First-principles data

formula	symmetry	method	remark	result
amorphous Zn62W20Ga18 oxide	-	r2SCAN+rVV10	a learned potential made the glass	vibrational entropy (300 K) 2.71 k_B per atom; phonon zero-point energy 65.6 meV per atom
tetragonal BaAg2Te2	I4/mmm, #139	r²SCAN	-	lowest zone-centre optic mode frequency (negative when imaginary) 48.16 cm⁻¹; orientation-averaged linear thermal expansion coefficient αL(300 K) 26.93 ×10⁻⁶ K⁻¹; CTE perpendicular to c at 300 K 36.90 ×10⁻⁶ K⁻¹; c-axis coefficient of thermal expansion (CTE) at 300 K 6.976 ×10⁻⁶ K⁻¹; mode-averaged Grüneisen parameter at T = 300 K 2.481; constant-pressure heat capacity (Cp) at 300 K 130.55 J/(mol K)